r2SCAN meta-GGA gives Ir3Se4Te2 (C2/m) an imaginary part of the interband dielectric function at 3 eV of 19 and an imaginary part of the interband dielectric function at 5 eV of 8.9.
r2SCAN meta-GGA gives AuCd3Li8 (Cm) an imaginary part of the interband dielectric function at 0.5 eV of 62, an imaginary part of the interband dielectric function at 0.75 eV of 37, an imaginary part of the interband dielectric function at 1 eV of 30, an imaginary part of the interband dielectric function at 1.25 eV of 14, an imaginary part of the interband dielectric function at 1.5 eV of 7.7 and an imaginary part of the interband dielectric function at 2 eV of 3.5.
r2SCAN meta-GGA predicts that Ni12Sn3Ti (P4/mmm) has an imaginary part of the interband dielectric function at 0.5 eV of 43, an imaginary part of the interband dielectric function at 0.75 eV of 70, an imaginary part of the interband dielectric function at 1 eV of 72, an imaginary part of the interband dielectric function at 1.25 eV of 65, an imaginary part of the interband dielectric function at 1.5 eV of 47 and an imaginary part of the interband dielectric function at 2 eV of 23.
r2SCAN meta-GGA gives Ag3PtTi8 (P4/mmm) an imaginary part of the interband dielectric function at 3 eV of 12 and an imaginary part of the interband dielectric function at 5 eV of 6.8.